Q: What does r2SCAN give for Na2ZnSnSeS3 (Cm, #8)?
A: The lowest Γ-point phonon frequency excluding acoustic modes (imaginary reported as negative) is 64.80 cm⁻¹, the ⟨ε∞⟩ is 4.414 and the mean long-wavelength refractive index is 2.101.

Q: What does MACE-MPA-0 (machine-learned potential) give for AuGaS2 (I-42d, #122)?
A: The lowest Γ-point phonon frequency excluding acoustic modes (imaginary reported as negative) is -28.40 cm⁻¹.

Task: estimate the r2SCAN result for Ba2ScNbO6 (C2/m, #12) (on the lattice of Sr2ScNbO6).
Answer: lowest Γ-point phonon frequency excluding acoustic modes (imaginary reported as negative) 93.97 cm⁻¹, ⟨ε∞⟩ 4.781 and mean long-wavelength refractive index 2.187

Q: What does rVV10 give for TaSe2 (R-3m, #166) (-2.25% uniaxial strain along [11-20])?
A: The lowest Γ-point phonon frequency excluding acoustic modes (imaginary reported as negative) is 138.8 cm⁻¹.

Task: estimate the r2SCAN result for Hg2Zn2Se3Te (Cm, #8) (+1.2% biaxial strain in the (001) plane).
Answer: lowest Γ-point phonon frequency excluding acoustic modes (imaginary reported as negative) 22.23 cm⁻¹

Task: estimate the MACE-MPA-0 (machine-learned potential) result for ordered Sn0.625Si0.375 (P-4m2, #115).
Answer: lowest Γ-point phonon frequency excluding acoustic modes (imaginary reported as negative) 29.84 cm⁻¹

Task: estimate the PBEsol result for NaRuO3 (R-3c, #167).
Answer: lowest Γ-point phonon frequency excluding acoustic modes (imaginary reported as negative) 78.56 cm⁻¹

Task: estimate the PBEsol result for ZrRhNiCu (Pmmm) (+4.5% uniaxial strain along [001], other dimensions held).
Answer: lowest Γ-point phonon frequency excluding acoustic modes (imaginary reported as negative) 137.5 cm⁻¹